Computed values

| compound | space group | case | theory | remark | result |
|---|---|---|---|---|---|
| Rh4Fe | R-3m | at 8 GPa | r2SCAN | - | density of states within about 0.2 eV of the Fermi level 1.174 states/eV per atom; spin polarisation near the Fermi level -12.98 %; largest spin moment on one atom 3.059 μB |
| CoCuSrZn | R3m, No. 160 | - | PBEsol | - | density of states within about 0.2 eV of the Fermi level 0.764 states/eV per atom; mean Fermi velocity 3.068 10⁵ m/s; spin polarisation near the Fermi level -18.54 %; largest spin moment on one atom 0.409 μB |
| BaBi₂Pd | Cmcm, No. 63 | - | PBEsol | - | density of states within about 0.2 eV of the Fermi level 0.347 states/eV per atom; shear modulus (Hill average) 20.20 GPa; Young's modulus (Hill average) 54.00 GPa; Poisson's ratio (Hill average) 0.337; longitudinal speed of sound in a polycrystal 2.994 km/s; transverse speed of sound in a polycrystal 1.486 km/s |
| gray arsenic | R3̄m, No. 166 | +4.5% uniaxial deformation along [112̄0] | r²SCAN+D3(BJ) | doubtful: the k-mesh, or the interpolation on it, may be too coarse | density of states within about 0.2 eV of the Fermi level 0.081 states/eV per atom |
| Rh (metallic rhodium) | R3̄m, No. 166 | - | SCAN | - | density of states within about 0.2 eV of the Fermi level 1.394 states/eV per atom; mean Fermi velocity 4.291 10⁵ m/s |
| Co₂PdPtSi₂ | P4mm, No. 99 | +2.25% strain along [110], no Poisson relaxation | PBEsol | - | density of states within about 0.2 eV of the Fermi level 0.790 states/eV per atom; energy relative to the unstrained cell 6.500 meV/atom; uniaxial stress, positive in tension 7.082 GPa |
| 4H-metallic silver | - | -2.4% uniaxial deformation along [112̄0] | HISS | - | density of states within about 0.2 eV of the Fermi level 0.231 states/eV per atom; mean Fermi velocity 15.43 10⁵ m/s; uniaxial stress, positive in tension -2.424 GPa |
| AgMgSr₂ | Amm2, No. 38 | lattice parameters set to Sr₂AgZn values | LDA | - | density of states within about 0.2 eV of the Fermi level 0.661 states/eV per atom; mean Fermi velocity 4.086 10⁵ m/s |
| AgO₆Sr₅ | C2/m, No. 12 | (010) slab, thickness t = 10.5 Å | HSE06 | - | density of states within about 0.2 eV of the Fermi level 0.341 states/eV per atom |
| AlMgYZn₂ | I4̄m2, No. 119 | lattice parameters set to MgYZn₂In values | OFR2 | - | density of states within about 0.2 eV of the Fermi level 0.462 states/eV per atom |
| Ag₇Cu | I4/mmm, No. 139 | - | HSE06 | doubtful | density of states within about 0.2 eV of the Fermi level 0.225 states/eV per atom |
| AsGeLa₄Te₂ | P2/m, No. 10 | (010)-plane biaxial strain: +0.5% | PBEsol | - | density of states within about 0.2 eV of the Fermi level 0.338 states/eV per atom; energy relative to the unstrained cell 0.550 meV/atom; mean in-plane stress, positive in tension 0.575 GPa |
| HfTa₂W₃ | Cmmm, No. 65 | - | SOGGA11 | - | density of states within about 0.2 eV of the Fermi level 0.972 states/eV per atom |
| PtSeTe | P2₁/m, No. 11 | (010) slab, thickness t = 3.9 Å | PBEsol | - | density of states within about 0.2 eV of the Fermi level 0.659 states/eV per atom |
| Sc3Ga | P63/mmc | - | PBEsol | - | density of states within about 0.2 eV of the Fermi level 1.644 states/eV per atom |
| Ca₂N₂S | C2/c, No. 15 | - | LDA | - | density of states within about 0.2 eV of the Fermi level 0.506 states/eV per atom |
| Co₃Pt₂Rh₃ | Pmm2, No. 25 | - | r2SCAN | - | density of states within about 0.2 eV of the Fermi level 0.706 states/eV per atom; spin polarisation near the Fermi level -35.65 %; largest spin moment on one atom 2.222 μB |
| PbO₂ (plumbic oxide) | C2/m, No. 12 | P = 6 GPa | PBEsol | - | density of states within about 0.2 eV of the Fermi level 0.359 states/eV per atom |
| GaInSe₂ | R3m, No. 160 | - | PBEsol | - | density of states within about 0.2 eV of the Fermi level 0.189 states/eV per atom; mean Fermi velocity 4.476 10⁵ m/s |
| GePt₃Ru₃Si₂ | P6̄2m, No. 189 | - | HSE03+SOC | - | density of states within about 0.2 eV of the Fermi level 0.620 states/eV per atom |
| Al₄Co₂CuNi | Amm2, No. 38 | - | AM05 | - | density of states within about 0.2 eV of the Fermi level 0.499 states/eV per atom |
| MgSn₂Y | P4/mmm, No. 123 | shear strain of +0.75% between the [001] and [110] directions | r2SCAN | - | density of states within about 0.2 eV of the Fermi level 0.435 states/eV per atom; mean Fermi velocity 7.468 10⁵ m/s; energy relative to the unstrained cell 0.110 meV/atom; shear stress 0.198 GPa |
| B₂Bi₅Ga₂In | R3m, No. 160 | +3.6% (0001) biaxial strain, out-of-plane dimension fixed | r2SCAN | - | density of states within about 0.2 eV of the Fermi level 0.181 states/eV per atom; mean in-plane stress, positive in tension 3.300 GPa |
| HfN₄TaZr₂ | P3m1, No. 156 | - | PBEsol | - | density of states within about 0.2 eV of the Fermi level 0.341 states/eV per atom; shear modulus (Hill average) 167.5 GPa; Young's modulus (Hill average) 421.2 GPa; elastic constant C11 541.3 GPa; elastic constant C12 156.4 GPa; elastic constant C13 163.9 GPa |
| C₂GeSiSn₄ | Pm, No. 6 | - | SCAN | - | density of states within about 0.2 eV of the Fermi level 0.194 states/eV per atom |
| MgCuSb2 | P4/nmm | - | LDA | - | density of states within about 0.2 eV of the Fermi level 0.434 states/eV per atom |
| Fe₅Sn | P3̄m1, No. 164 | (101̄0) slab, thickness t = 3.5 Å | LDA | - | density of states within about 0.2 eV of the Fermi level 0.972 states/eV per atom; largest spin moment on one atom 2.727 μB |
| AlMoPt₆ | P4/mmm, No. 123 | - | PBEsol | - | density of states within about 0.2 eV of the Fermi level 0.785 states/eV per atom; shear modulus (Hill average) 102.2 GPa; Young's modulus (Hill average) 272.1 GPa; elastic constant C11 373.6 GPa; elastic constant C12 229.0 GPa; elastic constant C13 213.0 GPa |
| Nb₃Pd₂ | I4/mmm, No. 139 | (101) slab, thickness t = 8.3 Å | PBEsol | - | density of states within about 0.2 eV of the Fermi level 1.029 states/eV per atom |
| NbNi | P4/mmm, No. 123 | (110) slab, thickness t = 13.4 Å | LDA | - | density of states within about 0.2 eV of the Fermi level 1.018 states/eV per atom |
| C₅Nb₂Si₃ | P3m1, No. 156 | - | LDA | - | density of states within about 0.2 eV of the Fermi level 0.391 states/eV per atom |
| MoS₃TeZr | P3m1, No. 156 | - | vdW-DF2 | - | density of states within about 0.2 eV of the Fermi level 0.592 states/eV per atom |